DFT results

| compound | symmetry | functional | remark | result |
|---|---|---|---|---|
| HgZn2LaSi | I4mm | BLYP | - | conventional cell volume 213.9 Å³; number of atoms in the cell 10 |
| BiAg3O4 | I-42m | PBEsol | - | conventional cell volume 268.6 Å³; number of atoms in the cell 16 |
| AlGaLi | I4_1/amd | r2SCAN | - | unit cell volume (24 atoms) 374.6 Å³ |
| Hf2SrS4 | P2/m | r2SCAN | - | volume of the unit cell (Z = 1) 161.0 Å³ |
| manganese aluminum germanide | I4mm | PBEsol | - | cell volume V (Z = 2) 76.79 Å³; volume per atom 12.80 Å³ |
| AgRu3Ti4 | Fmmm | PET-OMat-S (machine-learned potential) | - | unit cell volume (64 atoms) 974.7 Å³ |
| CoCu7 | Fm-3m | PBEsol | not the ground state | volume of the conventional unit cell (32 atoms) 357.7 Å³; volume per atom 11.18 Å³ |
| InMg3La4 | Im-3m | r2SCAN | - | unit cell volume (Z = 2) 500.3 Å³ |
| AlIr2ZrY | I-4m2 | HSE06 | - | unit cell volume 197.6 Å³; number of atoms in the cell 10 |
| NbErPb2O6 | Fm-3m | PBEsol | - | unit cell volume 572.1 Å³; number of formula units Z 4; volume per atom 14.30 Å³ |
| PrMg6Ca | P-6m2 | PBEsol | - | volume of the conventional unit cell 208.8 Å³; number of atoms in the cell 8 |
| Mo9Ta2 | C2/m | PBEsol | - | cell volume (22 atoms) 345.9 Å³ |
| Sr8O7(O2) | Pmma | r2SCAN | - | volume of the conventional unit cell (Z = 2) 570.5 Å³ |
| Ga2AuCu3Ca4 | Cm | HSE12s | - | unit cell volume 442.2 Å³; number of formula units Z 2 |
| B2 GaNi | Pm-3m | PBE | - | unit-cell volume 25.01 Å³; number of formula units Z 1; volume per atom 12.50 Å³ |
| PbLi2GeO4 | Pmn2_1 | r2SCAN | - | unit cell volume 200.0 Å³; number of formula units Z 2 |